Simulation summary

DFT-PBEsol run on W2MoTc (space group Fm-3m), (221)-oriented surface finished: work function Φ = 4.3 eV
DFT-r2SCAN run on Ca3BeO (space group Pm-3m), (211)-oriented surface finished: work function Φ = 2.8 eV
DFT-r2SCAN run on PuB6 (plutonium hexaboride) (space group Pm-3m), (100)-oriented surface, top layer a half layer of Pu, then B finished: work function Φ = 3.6 eV
r2SCAN+rVV10 run on BaCdSb2 (space group I4/mmm), (101)-oriented surface, top layer a half layer of Sb, then Sb and Cd finished: work function Φ = 4.0 eV
DFT-r2SCAN run on Y3Mg3Ir2Ag (space group P-62m), (10-10)-oriented surface, top layer YMgAg, then Mg finished: work function Φ = 3.5 eV
DFT-r2SCAN run on CeAu4Si2 (space group Cmmm), (010)-oriented surface, top layer 2 Au, then Si finished: work function Φ = 4.3 eV
r2SCAN+rVV10 run on Zr3CoNi2Al3 (space group P-62m), (10-10) surface, 11.7 Å film finished: work function Φ = 3.8 eV
DFT-r2SCAN run on V2AlC (space group R3m), (10-11) surface, ending in V over Al finished: work function Φ = 3.9 eV